Computed values

Hfᵢ diffusion in alumina (Al₂O₃) (corundum, 2+ charge state) was studied in RPA+ on r2SCAN's orbitals (remark: this method missed its lab check), where its migration energy along the [0 0 1] direction equals 2.85 eV. Within CCSD(T) embedded in RPA+, Pdᵢ diffusion in molybdenum disulfide (MoS₂) (bulk 2H, neutral charge state) (remark: The program warned of gap_may_close; The region's orbitals weren't clearly set apart from the rest in both structures, so the two regions may not be alike; The program warned of embedding_orbital_count_uncertain and gap_may_close; this method missed its lab check) is found to have a barrier height for (0 0 1) in-plane migration of 0.73 eV. Within r²SCAN, Liᵢ diffusion in gallium arsenide (GaAs) (F4̄3m, cubic) (zinc-blende, 1+ charge state) is found to have an E_mig for 3D diffusion of 0.52 eV. Within r²SCAN, Arᵢ diffusion in hafnium oxide (HfO₂) (P2₁/c, monoclinic) (monoclinic, neutral charge state) is found to have a migration energy for two-dimensional diffusion in the (1 0 0) plane of 2.50 eV and a three-dimensional diffusion barrier (upper limit) of 2.74 eV. Within CCSD(T) embedded in RPA+, Sn migration by the interstitial mechanism in Si3N4 (β-phase, charge +2) (remark: this method missed its lab check) is found to have a migration energy along the [0 0 1] direction of 0.09 eV. Si migration by the vacancy mechanism in ZrN (Fm-3m) (rock-salt, on Zr's site, paired with a vacancy of Zr) was studied in r²SCAN (remark: The lowest form has the vacancy as far from the guest as the definition allows, so they may repel, and be kept together only by the definition), where its E_mig for 3D diffusion equals 2.71 eV and its highest saddle-point energy for solute jumps equals 0.96 eV. Vacancy-assisted diffusion of substitutional titanium on silver sites in silver (Ag) (Fm3̄m, cubic) (fcc) was studied in r²SCAN, where its E_mig for 3D diffusion equals 0.66 eV, its highest saddle-point energy for solute jumps equals 0.66 eV, its activation energy for diffusion (Ea) equals 1.54 eV, its energy required to form a vacancy equals 0.86 eV and its dopant–vacancy binding energy (positive for a bound pair) equals -0.02 eV. Experimentally, Ag (phase not stated) has an activation energy of diffusion of 198 kJ/mol (for Ti, 1051 to 1220 K, dilute alloy interdiffusion). Fᵢ diffusion in boron nitride (BN) (hexagonal, 1- charge state) was studied in r²SCAN (remark: this method missed its lab check), where its barrier height for (0 0 1) in-plane migration equals 0.49 eV. Heᵢ diffusion in silicon carbide (SiC) (4H, neutral charge state) was studied in HSE06 (remark: this method missed its lab check), where its barrier height for (0 0 1) in-plane migration equals 2.14 eV. Alᵢ diffusion in TmNiAl₄ (Cmcm, orthorhombic) (path: the easiest) was studied in r2SCAN on a learned potential's paths, where its migration energy equals 0.17 eV. Within HSE06, vacancy-assisted diffusion of substitutional zinc on boron sites in boron arsenide (BAs) (zinc-blende, 4- charge state) (remark: The guest and the vacancy have formal charges of one sign, so they may repel, and be kept together only by the definition; In r2SCAN a form with the empty site further from the guest, or the host further rearranged, lies up to 0.2 eV below the lowest compact form; The r2SCAN search in 216 sites also met a path whose top is at only about 3.1 eV; this method missed its lab check) is found to have a barrier to long-range migration in 3D of 3.98 eV.